Simulation summary

## Cs2Sn2O3 (Pm-3m)
r2SCAN+rVV10 results
unit cell volume (Z = 4): 716.5 Å³